DFT results

Calculations on monoclinic AlCaNdO$_{6}$Ti (Pc) with r2SCAN meta-GGA yield a formation energy of -3.50 eV/atom.

Calculations on orthorhombic AsBiMn$_{2}$O$_{6}$ (Pnma) with r²SCAN+U yield a formation energy of -1.75 eV/atom.

Calculations on rhombohedral rubidium hexafluoroiridate(V) (RbIrF$_{6}$) (R$\bar{3}$m) with SevenNet-0 (machine-learned potential) yield a formation energy of -1.92 eV/atom.

Calculations on cubic AgAuCd$_{2}$ (Fm$\bar{3}$m) with r2SCAN meta-GGA yield a formation energy of -0.16 eV/atom.

Calculations on NbWNi6 (P4/mmm) with r2SCAN meta-GGA yield a formation energy of -0.16 eV/atom.

Calculations on orthorhombic CaCr$_{2}$O$_{10}$P$_{2}$ (Fddd) with r²SCAN+U yield a formation energy of -2.52 eV/atom.

With BEEF-vdW, we obtain for Z phase (CrNNb) a formation energy of -0.73 eV/atom.

Calculations on tetragonal SrY$_{3}$Zn$_{2}$ (P4/mmm) with WC (remark: doubtful: it includes the strain energy of another functional's geometry) yield a formation energy of -0.15 eV/atom.

Calculations on RbBaBi (P63/mmc) with AM05 yield a formation energy of -0.81 eV/atom.

With r2SCAN meta-GGA, we obtain for tetragonal Ag$_{2}$Se$_{4}$SnSr (I$\bar{4}$2m) a formation energy of -0.80 eV/atom.

Calculations on orthorhombic Ag$_{2}$S$_{2}$SeSn (Cmc2$_{1}$) with r²SCAN+rVV10 yield a formation energy of -0.28 eV/atom.

With RPBE, we obtain for monoclinic GeIn$_{2}$Na$_{2}$Se$_{6}$ (Cc) a formation energy of -0.68 eV/atom.